First-principles data

Within DFT (r2SCAN), D03 Ta3W is found to have a highest phonon energy of 22 meV.
CaIr2Ge2 (I4/mmm) was studied in PBEsol with spin–orbit coupling, where its highest phonon energy equals 38 meV.
AuSn (Pnma) was studied in DFT (r2SCAN), where its highest phonon energy equals 18 meV.
Within DFT (r2SCAN), BaMg2Ge2 (I4/mmm) is found to have a highest phonon energy of 34 meV.
SrY2Se3 (P-3m1) was studied in DFT (r2SCAN), where its highest phonon energy equals 26 meV.
BaPt2Ga4 (Immm) was studied in PBEsol with spin–orbit coupling, where its highest phonon energy equals 27 meV.
Within DFT (r2SCAN), TbCu4Al8 (I4/mmm) is found to have a highest phonon energy of 48 meV.
Within DFT (r2SCAN), Sc3PtGa5 (P-62m) is found to have a highest phonon energy of 31 meV.
Within DFT (r2SCAN), V3Cu (Cmmm) is found to have a highest phonon energy of 42 meV.
Within DFT (r2SCAN), CoNi3Si8 (Pm-3m) is found to have a highest phonon energy of 56 meV.
Within DFT (r2SCAN), Pd5ZnS (P4/mmm) is found to have a highest phonon energy of 36 meV.
Within DFT (r2SCAN), AlB2-type ZrB2 (P6/mmm) is found to have a highest phonon energy of 98 meV.
Nb5Pd4As4 (I4/m) was studied in DFT (PBEsol), where its highest phonon energy equals 37 meV.
Y2Au2In (P4/mbm) was studied in DFT (r2SCAN), where its highest phonon energy equals 22 meV.
TaNbPt2 (Cmmm) was studied in DFT (r2SCAN), where its highest phonon energy equals 32 meV.
dihafnium silicide (Hf2Si) (I4/mcm) was studied in PBEsol with spin–orbit coupling, where its highest phonon energy equals 44 meV.